Formula	Symmetry	Method	Result
Al2Ni	Fm-3m, cubic	MS1	volume of the unit cell (12 atoms) 179.2 Å³
GeMgO6Y2	R-3, rhombohedral	r2SCAN+rVV10	volume of the unit cell (hexagonal axes, Z = 3) 324.7 Å³
inverse perovskite InLa3N	-	r²SCAN	volume of the unit cell (5 atoms) 135.5 Å³; volume per atom 27.09 Å³
Hf2PtAu	P21/m	r²SCAN	volume of the unit cell (Z = 2) 154.3 Å³
CuNaNi2O6	C2/m, monoclinic	r²SCAN	volume of the unit cell 252.6 Å³; number of formula units Z 2; volume per atom 12.63 Å³
Cd2GaTe2Br3	P3m1	r²SCAN	volume of the unit cell 252.0 Å³; number of atoms in the cell 8
Cs3LiPt2Se4	Immm, orthorhombic	vdW-DF-cx	volume of the unit cell 559.6 Å³; number of atoms in the cell 20
Al3Ru2	P-3m1, trigonal	r²SCAN	volume of the unit cell 76.80 Å³; number of formula units Z 1
Ge5SiSn2	R3m, rhombohedral	PET-OMat-S (machine-learned potential)	volume of the unit cell (hexagonal axes, 24 atoms) 636.4 Å³
Ag2MnSi	Fm-3m, cubic	PET-OMat-S (machine-learned potential)	volume of the unit cell 260.1 Å³; number of atoms in the cell 16
CaO6SnSrTi	I-4, tetragonal	SevenNet-0 (machine-learned potential)	volume of the unit cell (20 atoms) 252.0 Å³
Al2Co	P-3m1, trigonal	r²SCAN	volume of the unit cell 40.27 Å³; number of formula units Z 1; volume per atom 13.42 Å³
Br4I2MnTc	C2, monoclinic	r2SCAN+U	volume of the unit cell 542.6 Å³; number of atoms in the cell 16
Ge2Rh3	P-3m1, trigonal	PET-MAD-S 1.6 (machine-learned potential)	volume of the unit cell 74.65 Å³; number of atoms in the cell 5
MoWTl2O8	Pmmm	PBEsol	volume of the unit cell 159.3 Å³; number of formula units Z 1; volume per atom 13.27 Å³
Au2Pt	P-3m1, trigonal	MACE-MPA-0 (machine-learned potential)	volume of the unit cell 51.35 Å³; number of formula units Z 1